First-principles data

orthorhombic SnGe₉ (Imm2) by r2SCAN -> unit cell volume (20 atoms) 479.4 Å³, volume per atom 23.97 Å³
trigonal WV₃S₄Se₂Te₂ (P3m1) by r2SCAN+D3(BJ) -> unit cell volume 482.0 Å³, number of formula units Z 2, volume per atom 20.08 Å³
rhombohedral ScHf₃N₄ (R3̄m) by r2SCAN -> unit cell volume (hexagonal axes) 276.7 Å³, number of formula units Z 3
rhombohedral KNb(BO₃)₂ (R3̄) by r2SCAN -> unit cell volume (hexagonal axes, Z = 3) 375.9 Å³